DFT results

r2SCAN+rVV10 gives NiMn2Te2 (Ibam) an E_hull of 94 meV atom⁻¹, an E_coh of 3.73 eV atom⁻¹, a density of 7.04 g cm⁻³ and a ΔHf (incl. SOC) of -0.355 eV atom⁻¹.

r2SCAN+U gives CaCuF4 (Cmc21) an E_hull of 90 meV atom⁻¹ and a density of 3.87 g cm⁻³.

r2SCAN+rVV10 predicts that C10H17BN4O5 (P21) has an E_hull of 252 meV atom⁻¹, an E_coh of 4.61 eV atom⁻¹ and a density of 1.49 g cm⁻³.

r2SCAN+rVV10 predicts that KCrP2Se4S3 (C2) has an E_hull of 4 meV atom⁻¹, an E_coh of 3.49 eV atom⁻¹ and a density of 3.40 g cm⁻³.

r2SCAN meta-GGA gives ordered Ba0.5Sr0.5 (P21/m) an E_hull of 0.0 meV atom⁻¹, an E_coh of 1.93 eV atom⁻¹ and a density of 3.06 g cm⁻³.

r2SCAN+rVV10 predicts that BaInCl3 (P21/m) has an E_hull of 60 meV atom⁻¹, an E_coh of 3.92 eV atom⁻¹ and a density of 3.77 g cm⁻³.

r2SCAN meta-GGA gives the rubidium zinc palladium fluoride Rb3Zn2PdF9 (P-3m1) an E_hull of 9 meV atom⁻¹, an E_coh of 3.73 eV atom⁻¹ and a density of 5.06 g cm⁻³.

r2SCAN+U gives the indium vanadium fluoride InVF6 (Fm-3m) an E_hull of 24 meV atom⁻¹ and a density of 3.61 g cm⁻³.

r2SCAN+U gives the potassium neptunium plutonium oxide K3NpPu2O9 (Cm) an E_hull of 51 meV atom⁻¹ and a density of 6.95 g cm⁻³.

r2SCAN+rVV10 gives C7H6N2S (P21/m) an E_hull of 147 meV atom⁻¹, an E_coh of 5.09 eV atom⁻¹ and a density of 1.52 g cm⁻³.

r2SCAN meta-GGA gives LiAs (P21/c) an E_hull of 0.0 meV atom⁻¹, an E_coh of 2.80 eV atom⁻¹ and a density of 3.76 g cm⁻³. Measurements on it find a density of 3.77 g/cm³ (monoclinic, X-ray).

r2SCAN meta-GGA predicts that K2NaO(NO2) (I4cm) has an E_hull of 55 meV atom⁻¹, an E_coh of 3.38 eV atom⁻¹ and a density of 2.23 g cm⁻³.

r2SCAN+rVV10 predicts that ReSbO2F8 (P21/c) has an E_hull of 0.0 meV atom⁻¹, an E_coh of 4.29 eV atom⁻¹, a density of 5.10 g cm⁻³ and a ΔHf (incl. SOC) of -2.310 eV atom⁻¹.

r2SCAN+rVV10 predicts that C13H15F3N2OS (P21) has an E_hull of 291 meV atom⁻¹, an E_coh of 4.66 eV atom⁻¹ and a density of 1.42 g cm⁻³.

r2SCAN meta-GGA gives the lithium neptunium molybdenum oxide Li2NpMoO6 (R3) an E_hull of 145 meV atom⁻¹, an E_coh of 5.61 eV atom⁻¹, a density of 6.45 g cm⁻³ and a ΔHf (incl. SOC) of -2.591 eV atom⁻¹.

r2SCAN meta-GGA gives the radium cadmium rhenium oxide Ra2CdReO6 (Fm-3m) an E_hull of 0.0 meV atom⁻¹, an E_coh of 5.13 eV atom⁻¹, a density of 9.37 g cm⁻³ and a ΔHf (incl. SOC) of -2.269 eV atom⁻¹.

r2SCAN+U gives the thallium manganese tin fluoride Tl3Mn2SnF9 (P-3m1) an E_hull of 59 meV atom⁻¹, a density of 6.66 g cm⁻³ and a ΔHf (incl. SOC) of -2.369 eV atom⁻¹.

r2SCAN+rVV10 gives C14H21NO3 (P21) an E_hull of 109 meV atom⁻¹, an E_coh of 4.64 eV atom⁻¹ and a density of 1.34 g cm⁻³.

r2SCAN meta-GGA predicts that the calcium zinc phosphide Ca2ZnP2 (Cmc21) has an E_hull of 0.0 meV atom⁻¹, an E_coh of 3.64 eV atom⁻¹ and a density of 3.14 g cm⁻³.

r2SCAN+rVV10 predicts that KAcTeSe (R3m) has an E_hull of 10 meV atom⁻¹, an E_coh of 4.41 eV atom⁻¹, a density of 5.27 g cm⁻³ and a ΔHf (incl. SOC) of -1.913 eV atom⁻¹.

r2SCAN+rVV10 predicts that Rb3Ce2TbS6 (C2/m) (remark: 4f levels left out) has an E_hull of 3 meV atom⁻¹, a density of 4.27 g cm⁻³ and a total magnetization excluding the 4f moments of terbium of 2 μB per formula unit.

r2SCAN meta-GGA predicts that the potassium copper hydride K2CuH3 (Cmce) has an E_hull of 5 meV atom⁻¹, an E_coh of 2.32 eV atom⁻¹ and a density of 2.39 g cm⁻³.

r2SCAN+rVV10 predicts that Zn4AsPI2 (I-4) has an E_hull of 2 meV atom⁻¹, an E_coh of 2.43 eV atom⁻¹, a density of 4.96 g cm⁻³ and a ΔHf (incl. SOC) of -0.396 eV atom⁻¹.

r2SCAN+rVV10 predicts that the rubidium copper magnesium bromide Rb3CuMg2Br9 (C2/m) has an E_hull of 47 meV atom⁻¹, an E_coh of 3.11 eV atom⁻¹ and a density of 4.15 g cm⁻³.